Al5Zn12Y2 (R-3m, rhombohedral) was studied in DFT-r2SCAN, where its yttrium electric field gradient (Vzz) equals 0.54 ×10²¹ V/m² and its EFG asymmetry parameter η at the Y site equals 0.00. Within DFT-r2SCAN, AlHf4GeC2 (P-6m2, hexagonal) is found to have an aluminum electric field gradient (Vzz) of -5.06 ×10²¹ V/m², an EFG asymmetry parameter η at the Al site of 0.00, an unsigned quadrupole coupling constant (QCC) of Al of 17.9 MHz, a highest zero-field quadrupole resonance frequency of the Al nuclei of 5.38 MHz, a germanium electric field gradient (Vzz) of -20.9 ×10²¹ V/m² and an EFG asymmetry parameter η at the Ge site of 0.00. BiAgNa2 (Cmcm, orthorhombic) was studied in r2SCAN+rVV10, where its sodium electric field gradient (Vzz) equals -0.49 ×10²¹ V/m², its EFG asymmetry parameter η at the Na site equals 0.91, its unsigned quadrupole coupling constant (QCC) of Na equals 1.24 MHz, its highest zero-field quadrupole resonance frequency of the Na nuclei equals 0.700 MHz, its silver electric field gradient (Vzz) equals -16.3 ×10²¹ V/m² and its EFG asymmetry parameter η at the Ag site equals 0.43. Within DFT-r2SCAN, Ti4Cr4Si7 (I4/mmm) is found to have a chromium electric field gradient (Vzz) of -2.54 ×10²¹ V/m², an EFG asymmetry parameter η at the Cr site of 0.88, an unsigned quadrupole coupling constant (QCC) of Cr of 9.22 MHz and a highest zero-field quadrupole resonance frequency of the Cr nuclei of 5.17 MHz. NbHfGeC (P-3m1, trigonal) was studied in DFT-r2SCAN, where its hafnium electric field gradient (Vzz) equals 4.61 ×10²¹ V/m², its EFG asymmetry parameter η at the Hf site equals 0.00, its unsigned quadrupole coupling constant (QCC) of Hf equals 376 MHz, its highest zero-field quadrupole resonance frequency of the Hf nuclei equals 80.5 MHz, its niobium electric field gradient (Vzz) equals -1.42 ×10²¹ V/m² and its EFG asymmetry parameter η at the Nb site equals 0.00. In2Zn5Te8 (I-4m2, tetragonal) was studied in r2SCAN+rVV10, where its indium electric field gradient (Vzz) equals -6.97 ×10²¹ V/m², its EFG asymmetry parameter η at the In site equals 0.74, its unsigned quadrupole coupling constant (QCC) of In equals 130 MHz and its highest zero-field quadrupole resonance frequency of the In nuclei equals 20.7 MHz. Au4Pd2Ba3 (C2/m, monoclinic) was studied in DFT-r2SCAN, where its palladium electric field gradient (Vzz) equals 8.91 ×10²¹ V/m², its EFG asymmetry parameter η at the Pd site equals 0.04, its unsigned quadrupole coupling constant (QCC) of Pd equals 142 MHz and its highest zero-field quadrupole resonance frequency of the Pd nuclei equals 42.6 MHz. RbAg2TiF8 (P-1) was studied in DFT-r2SCAN, where its rubidium electric field gradient (Vzz) equals 7.57 ×10²¹ V/m², its EFG asymmetry parameter η at the Rb site equals 0.81, its unsigned quadrupole coupling constant (QCC) of Rb equals 24.4 MHz, its highest zero-field quadrupole resonance frequency of the Rb nuclei equals 13.5 MHz, its silver electric field gradient (Vzz) equals 5.79 ×10²¹ V/m² and its EFG asymmetry parameter η at the Ag site equals 0.32. Within DFT-r2SCAN, Al4V2Ti (I4/mmm, tetragonal) is found to have a titanium electric field gradient (Vzz) of 1.12 ×10²¹ V/m², an EFG asymmetry parameter η at the Ti site of 0.00, an unsigned quadrupole coupling constant (QCC) of Ti of 6.69 MHz, a highest zero-field quadrupole resonance frequency of the Ti nuclei of 1.43 MHz, a vanadium electric field gradient (Vzz) of -6.27 ×10²¹ V/m² and an EFG asymmetry parameter η at the V site of 0.00. Within DFT-r2SCAN, SnIrTi6 (Amm2, orthorhombic) is found to have a tin electric field gradient (Vzz) of -3.68 ×10²¹ V/m² and an EFG asymmetry parameter η at the Sn site of 0.36. Within DFT-r2SCAN, RhTiSi (Pnma, orthorhombic) is found to have a titanium electric field gradient (Vzz) of -1.69 ×10²¹ V/m², an EFG asymmetry parameter η at the Ti site of 0.23, an unsigned quadrupole coupling constant (QCC) of Ti of 10.1 MHz, a highest zero-field quadrupole resonance frequency of the Ti nuclei of 2.15 MHz, a rhodium electric field gradient (Vzz) of -2.38 ×10²¹ V/m² and an EFG asymmetry parameter η at the Rh site of 0.68. AgSrSb2 (Pnma, orthorhombic) was studied in r2SCAN+rVV10, where its strontium electric field gradient (Vzz) equals 1.41 ×10²¹ V/m², its EFG asymmetry parameter η at the Sr site equals 0.33, its unsigned quadrupole coupling constant (QCC) of Sr equals 10.4 MHz, its highest zero-field quadrupole resonance frequency of the Sr nuclei equals 1.72 MHz, its silver electric field gradient (Vzz) equals 0.92 ×10²¹ V/m² and its EFG asymmetry parameter η at the Ag site equals 0.03. Within DFT-r2SCAN, MgCu2Se2 (R-3m, rhombohedral) is found to have a copper electric field gradient (Vzz) of 0.64 ×10²¹ V/m², an EFG asymmetry parameter η at the Cu site of 0.00, an unsigned quadrupole coupling constant (QCC) of Cu of 3.39 MHz, a highest zero-field quadrupole resonance frequency of the Cu nuclei of 1.69 MHz, a magnesium electric field gradient (Vzz) of -0.94 ×10²¹ V/m² and an EFG asymmetry parameter η at the Mg site of 0.00. AlCo2Pr2 (C2/c, monoclinic) was studied in DFT-r2SCAN, where its cobalt electric field gradient (Vzz) equals 1.48 ×10²¹ V/m², its EFG asymmetry parameter η at the Co site equals 0.76, its unsigned quadrupole coupling constant (QCC) of Co equals 15.0 MHz, its highest zero-field quadrupole resonance frequency of the Co nuclei equals 3.02 MHz, its aluminum electric field gradient (Vzz) equals -1.36 ×10²¹ V/m² and its EFG asymmetry parameter η at the Al site equals 0.42. Within DFT-r2SCAN, ZnRh2Sr2 (Immm, orthorhombic) is found to have a strontium electric field gradient (Vzz) of -6.43 ×10²¹ V/m², an EFG asymmetry parameter η at the Sr site of 0.59, an unsigned quadrupole coupling constant (QCC) of Sr of 47.4 MHz, a highest zero-field quadrupole resonance frequency of the Sr nuclei of 7.68 MHz, a rhodium electric field gradient (Vzz) of -9.04 ×10²¹ V/m² and an EFG asymmetry parameter η at the Rh site of 0.37. Within r2SCAN+rVV10, BiLaLi (P63/mmc, hexagonal) is found to have a lithium electric field gradient (Vzz) of 0.12 ×10²¹ V/m², an EFG asymmetry parameter η at the Li site of 0.00, an unsigned quadrupole coupling constant (QCC) of Li of 0.115 MHz, a highest zero-field quadrupole resonance frequency of the Li nuclei of 0.057 MHz, a lanthanum electric field gradient (Vzz) of -4.95 ×10²¹ V/m² and an EFG asymmetry parameter η at the La site of 0.00.